First-principles data

* Li2SnF6 in P-31m: PBEsol cell volume (Z = 1) 97.01 Å³
* HfZn2Si in P4/mmm: r2SCAN+D3(BJ)-ATM volume of the unit cell 60.85 Å³, number of formula units Z 1
* Mg(HSO4)2 in P21/c: HSE06+D3 unit cell volume (26 atoms) 289.6 Å³
* GeSi3O8 in C2: RPBE volume of the unit cell 351.7 Å³, number of atoms in the cell 24, volume per atom 14.66 Å³
* Tl6Cd2BiSb in Pm: r2SCAN volume of the conventional unit cell (10 atoms) 290.1 Å³
* β-WB in Cmcm: HISS+SOC unit cell volume (Z = 4) 81.28 Å³
* LaPdGe2Si in I4mm: r2SCAN+rVV10+SOC volume of the unit cell (Z = 2) 193.5 Å³, volume per atom 19.35 Å³
* Ag4CdO5 in I4/m: r2SCAN unit cell volume 249.0 Å³, number of formula units Z 2, volume per atom 12.45 Å³
* MgSc2HfO6 in R3: r2SCAN unit-cell volume (hexagonal axes, Z = 3) 347.3 Å³
* TiCo2Be in Fm-3m: PBE unit cell volume 174.1 Å³, number of formula units Z 4
* Al3InSb3N in R3m: MACE-MPA-0 (machine-learned potential) unit-cell volume (hexagonal axes) 594.2 Å³, number of formula units Z 3
* Ta5Fe in C2/m: HSE12s (remark: doubtful) conventional cell volume 210.8 Å³, number of atoms in the cell 12, volume per atom 17.57 Å³
* FeRh2Ir in I4/mmm: r2SCAN volume of the conventional unit cell 108.3 Å³, number of formula units Z 2
* AlW4 in I4/m: mBEEF volume of the unit cell 152.2 Å³, number of formula units Z 2, volume per atom 15.22 Å³
* CrIr4CuGa2 in P4/mmm: r2SCAN volume of the unit cell 107.9 Å³, number of atoms in the cell 8, volume per atom 13.49 Å³
* PtTe2 in Fd-3m: LDA cell volume 1326 Å³, number of formula units Z 16
* Cs2RbYF6 in Fm-3m: r2SCAN conventional cell volume (40 atoms) 897.2 Å³
* W2Re2S7Se in P3m1: rVV10 conventional cell volume 225.2 Å³, number of atoms in the cell 12
* β-CdTeO3 in Pnma: r2SCAN+rVV10 unit cell volume (80 atoms) 1179 Å³
* AgInGa in F-43m: r2SCAN unit cell volume (Z = 4) 262.4 Å³, volume per atom 21.87 Å³
* KAlTe2 in I4/mcm: r2SCAN unit-cell volume (16 atoms) 523.7 Å³
* TaRhNiZn in I-4m2: PBEsol unit cell volume (8 atoms) 108.0 Å³
* Sr2AlBiO6 in Fm-3m: LDA unit cell volume (Z = 4) 491.6 Å³
* CsCl-type LiAu in Pm-3m: PBEsol conventional cell volume 29.41 Å³, number of formula units Z 1